Calculated properties

We ran r²SCAN on tetragonal WPdPt6 in P4/mmm, no. 123 and found that its volume of the unit cell (Z = 1) is 121.7 Å³.

When Ta3W4 in I4/mmm is calculated with HSE, the volume of the unit cell (Z = 2) is 232.3 Å³.

When trigonal Pb3STe2 in P-3m1, no. 164 is calculated with GGA-PBE, the volume of the unit cell (6 atoms) is 194.6 Å³.

When tetragonal RbInS2 in I4/mcm, no. 140 is calculated with r2SCAN+rVV10, the volume of the unit cell (Z = 4) is 428.5 Å³.

We ran rev-vdW-DF2 on tetragonal ordered Hf0.75Zr0.25N in P4/mmm, no. 123 and found that its volume of the unit cell (8 atoms) is 93.29 Å³.

When tetragonal Th3In in P4_122, no. 91 is calculated with r²SCAN, the volume of the unit cell is 487.0 Å³ and the number of formula units Z is 4.

When orthorhombic CsBi2CuS4 in Cmc2_1, no. 36 is calculated with GGA-PBE, the volume of the unit cell is 882.6 Å³ and the number of formula units Z is 4.

When AuCuSn2 in P-3m1 is calculated with GGA-PBE, the volume of the unit cell (4 atoms) is 85.81 Å³ and the volume per atom is 21.45 Å³.